Calculated properties

DFT-r2SCAN gives Ba2PdPt3As4 (space group P-4m2, no. 115) a L* of 71, a CIELAB a* of 8, a CIE b* of 15 and a chroma in the CIE L*a*b* colour space of 17.
DFT-r2SCAN predicts that Hf4PtGe (space group P4/mcc, no. 124) has a number of electrons in occupied 5d states per Hf atom of 3.0, a Hf 5d-band center vs. EF (occupied states) of -1.76 eV, a number of electrons in occupied 5d states per Pt atom of 8.8, a Pt 5d-band center vs. EF (occupied states) of -4.42 eV, a number of electrons in occupied 4s states per Ge atom of 1.3 and a Ge 4s-band center vs. EF (occupied states) of -9.12 eV.
r²SCAN+rVV10 predicts that the (010) facet of Sc2CoSiGe (space group C2/m, no. 12) (5.9 Å thick film) has a density of states within about 0.2 eV of the Fermi energy of 0.816 states/eV per atom.
B3LYP predicts that Ge5C3 (space group P-43m) has a calculated minimum vertical band gap of 0.677 eV.
DFT-r2SCAN predicts that Li2MgNb4Ru4Ge4 (space group P-42m, no. 111) (temperature: 300) has a κph ∥ c (300 K, BTE, r2SCAN) of 14.09 W/(m·K) and a lattice thermal conductivity enhancement on isotopic purification at 300 K (r2SCAN) of 6.2 %.
DFT-r2SCAN gives Ti12CuGa3 (space group P4/mmm, no. 123) a Cu-site Vzz of 0.26 ×10²¹ V/m², a copper electric field gradient (EFG) asymmetry parameter of 0.23, a Cu NQCC (absolute value) of 1.36 MHz and a Cu NQR frequency ν_NQR (highest line) of 0.684 MHz.
DFT-HSE06 gives Re3Si (space group Pm-3n, no. 223) a lowest Γ-point phonon frequency excluding acoustic modes (imaginary reported as negative) of -64.86 cm⁻¹.
DFT-r2SCAN gives Ti2ZnGe3 (space group Amm2) (-2% biaxial strain in the (100) plane) a lowest Γ-point phonon frequency excluding acoustic modes (imaginary reported as negative) of 96.76 cm⁻¹.
DFT-HSE06 gives Mg2VO3 (space group Immm, no. 71) (uniaxial strain ∥ [010]: +2%) a calculated Eg of 3.18 eV.
r²SCAN+rVV10 with HSE06 band edges predicts that a substitutional N impurity at the Se site in ordered AgIn0.5Al0.5Se2 (space group I-4, no. 82) (growth conditions most conducive to defect formation) has a formation energy at the VBM for charge state +1 of 3.91 eV, a formation energy at the VBM for charge state 0 of 3.24 eV and a formation energy at the VBM for charge state -1 of 3.70 eV.
r²SCAN+rVV10 with HSE06 band edges predicts that a substitutional P impurity at the Si site in ordered CdGe0.5Si0.5As2 (space group I-4, no. 82) (growth conditions most conducive to defect formation) has a formation energy at the VBM for charge state +1 of 0.42 eV, a formation energy at the VBM for charge state 0 of 1.42 eV and a formation energy at the VBM for charge state -1 of 2.58 eV.
r²SCAN+U predicts that Mg4VO5 (space group C2/m, no. 12) has a mass per unit volume of 4.00 g/cm³ and a formation energy ΔEcp relative to the most competing phases of 4 meV per atom.
DFT-r2SCAN gives Sc6Ni5Rh (space group Cmmm, no. 65) a hyperbolic bandwidth of 0.00 eV and a mean interband ε″ (800–2500 nm) of 16.
r²SCAN+rVV10 gives Hf2TeSe4S2 (space group C2, no. 5) (remark: without LO-TO splitting) a top zone-centre optical mode of 290 cm⁻¹.
r²SCAN+rVV10 gives RbTlBr4 (space group Pnna, no. 52) an average net Bader charge per Rb atom of 0.85 e, an average net Bader charge per Tl atom of 1.09 e and an average net Bader charge per Br atom of -0.49 e.
DFT-r2SCAN gives Ni3Cu4 (space group I4/mmm, no. 139) a distance between nearest nickel atoms of 2.42 Å, a minimum nickel–copper bond distance d_min of 2.48 Å and a distance between nearest copper atoms of 2.49 Å.
DFT-r2SCAN gives HfZr5Zn6 (space group Cmmm, no. 65) a product of resistivity and electron mean free path along the least favourable axis of 56.8 ×10⁻¹⁶ Ω m².
DFT-r2SCAN predicts that NiBiAs (space group Pmn2_1, no. 31) has a cell volume per atom of 19.9 Å3/atom.
r²SCAN+rVV10 gives KLiPuBr6 (space group P-31c, no. 163) an electron DOS mass mde of 13 m_e, an effective density of states for electrons at T = 300 K of 1.2e+21 per cm³, a spacing of the two lowest conduction bands in the spin channel of the CBM of 0.00 eV, an energy separation to the opposite-spin conduction band minimum of 1.14 eV, a hole mass of 3.8 m_e and a m*_DOS,h of 2.6 m_e.
r²SCAN+U+rVV10 predicts that Fe2SbBr8 (space group C2/m) has a number of electrons in occupied 3d states per Fe atom of 6.2, a centroid of the occupied Fe 3d PDOS (E_VBM = 0) of -4.46 eV, a number of electrons in occupied 5s states per Sb atom of 1.9, a centroid of the occupied Sb 5s PDOS (E_VBM = 0) of -8.36 eV, a number of electrons in occupied 5p states per Sb atom of 2.2 and a number of electrons in occupied 4p states per Br atom of 5.4.
DFT-r2SCAN predicts that Tm2S3 (space group R-3c) (at 300 K) has a cutoff frequency for 50% of the phonon heat transport in 100 nm grains of 55 cm⁻¹ and a cutoff frequency for 90% of the phonon heat transport in 100 nm grains of 126 cm⁻¹.
PBEsol+D3(BJ) predicts that In2Te (space group Fmm2) (+5.4% shear strain between [100] and [010]) has a density of states within about 0.2 eV of the Fermi energy of 0.325 states/eV per atom and a Fermi-surface average of vF of 6.935 10⁵ m/s.
WC gives Nb2Co (space group P-3m1) (-3% biaxial strain in the (0001) plane) a magnetic moment per atom of 0.31 μB/atom.
HSE06+D3 gives In4Te2SeS (space group R3m) (+2.25% biaxial strain in the (0001) plane) a calculated Eg of 0.65 eV.